| crystal | symmetry | system | theory | result |
|---|---|---|---|---|
| Cu2Se | C2/m | - | r2SCAN+rVV10 | reflectance (450 nm) 36 %; reflectance (550 nm) 41 %; reflectance (633 nm) 46 %; reflectance (650 nm) 46 % |
| SnGe8Si3 | P1 | aluminum substituting for germanium (site 6 of 8), 1 of 16 replaced | DFT-HSE06 | computed widest gap near the Fermi level 0.389 eV; computed gap between filled and empty levels 0.000 eV |
| Ba3ZnTa2O9 | P-3m1 | at 600 K | DFT-r2SCAN | frequency below which heat is carried in 100 nm grains (50%) 99 cm-1; frequency below which heat is carried in 100 nm grains (90%) 365 cm-1 |
| SrIn4S7 | Pmmn | - | r2SCAN + SOC | valence spin splitting 0.00 meV; valence spin splitting coefficient α 0.00 eV Å; conduction spin splitting 0.00 meV; conduction spin splitting coefficient α 0.00 eV Å |
| Nb2W3Mo4 | P-3m1 | (0001) biaxial strain, ε_∥ = +1%, ε_⊥ = 0 | DFT-PBEsol | lowest optical phonon at the zone centre (negative if imaginary) 115.8 cm⁻¹ |
| Cs2CrClBr5 | I4mm | (001) plane strained biaxially by +1.2% | PBEsol+DMFT | largest lasting moment of a d shell in the paramagnet 3.122 μB; largest instantaneous moment of a d shell 3.359 μB |
| Pd2MnIn | P4/mmm | - | DFT-r2SCAN | net moment 0.00 μB/atom |
| Fr3RhCl6 | C2/m | - | r2SCAN+rVV10 shifted to the HSE06 gap | onset of direct absorption at 1 per μm 3.75 eV; computed onset above band gap 0.17 eV; onset of direct absorption at 10 per μm 5.00 eV; direct absorption at 589 nm 0.00 per μm; efficiency of an ideal solar cell 0.5 μm thick by direct absorption 0.4 % |
| AgAlSeTe | I2_12_12_1 | - | DFT-PBEsol | lowest optical phonon at the zone centre (negative if imaginary) 24.41 cm⁻¹ |
| Mn3Ni3As2P | P-62m | - | DFT-r2SCAN | nearest neighbours (Ni–P) 2.34 Å; nearest neighbours (Ni–As) 2.37 Å; nearest neighbours (Mn–P) 2.45 Å |
| MgBe2Br6 | C2/c | - | r2SCAN+rVV10 shifted to the HSE06 gap | refractive index at long wavelengths 1.81; electronic permittivity 3.26; refractive index at 589 nm 1.84; birefringence at long wavelengths 0.017; birefringence at 589 nm 0.017; Abbe number 38 |
| Ti6VIn | R-3m | - | DFT-r2SCAN | colour CIELAB (L*) 76; colour CIELAB (a*) 0.00; colour CIELAB (b*) 1; colour CIELAB (C*) 1 |